Calculated properties

Q: What does optB88-vdW give for Sb substituting for Al (Sb_Al) in AlPt3 [P4/mbm] (1 in 8) (remark: doubtful: it includes the strain energy of another functional's geometry)?
A: The substitution energy E_sub is 2.48 eV.

Q: What does r2SCAN shifted to the HSE06 gap + spin-orbit coupling give for Bi6O12Pu [R-3]?
A: The real part of the refractive index at 589 nm with the electric field perpendicular to c is 2.33 and the n (E ∥ c, λ = 589 nm) is 2.40.

Task: estimate the r2SCAN+U result for Ba3MnGe2O8 [P-3m1].
Answer: compression modulus 92 GPa

Task: estimate the DFT (r2SCAN) result for HfRh2Sc [Fm-3m].
Answer: V/N 16.9 A^3/atom